First-principles data

Mg2In4SeS7 (Cm) was studied in an optimally tuned hybrid (PBE-based, with a spin-orbit correction), where its theoretical direct–fundamental bandgap difference (optimally tuned hybrid functional) equals 0.00 eV. SnTa2O6 (Pnma) was studied in an optimally tuned hybrid (PBE-based, with a spin-orbit correction), where its theoretical direct–fundamental bandgap difference (optimally tuned hybrid functional) equals 0.22 eV. Within an optimally tuned hybrid (PBE-based, with a spin-orbit correction), AlGeTe3 (P-31m) is found to have a theoretical direct–fundamental bandgap difference (optimally tuned hybrid functional) of 0.05 eV. Within an optimally tuned hybrid (PBE-based, with a spin-orbit correction), Ag4(SO4)Te (P213) is found to have a theoretical direct–fundamental bandgap difference (optimally tuned hybrid functional) of 0.07 eV.